First-principles data

- Co2Ni2B (cobalt nickel boride) (No. 72): DFT (r2SCAN) net magnetic moment 0.85 μB per atom
- CH3SeH on a Sn–Ge dimer of Si(100) at −1% strain: CCSD(T) embedded in MP2 binding energy of the intact molecule 0.711 eV, barrier to moving the hydrogen 0.376 eV, binding energy of the split molecule 2.25 eV, energy released on splitting 1.54 eV
- Mg5SiSb2 (No. 119): r2SCAN+rVV10 density 3.14 g/cm³, energy above competing phases 18 meV/atom, cohesive energy 2.80 eV/atom
- NaCa2BiH2 (Cmcm): DFT (r2SCAN) formation energy -0.71 eV per atom
- CoNiP (cobalt nickel phosphide) (No. 216): DFT (r2SCAN) density 7.18 g/cm³, energy above competing phases -16 meV/atom, cohesive energy 4.76 eV/atom, states at Fermi level 0.41 per eV per atom
- Li2SrSiO4 (No. 152): r2SCAN, for one domain at 0 K size of the longitudinal piezoelectric coefficient d along c 0.0 pC/N
- LiAgO (lithium silver oxide) (No. 139): DFT (r2SCAN) formation energy -1.12 eV per atom
- Sr4OsO6Cl (No. 2): r2SCAN+rVV10 net magnetic moment 0.00 μB per atom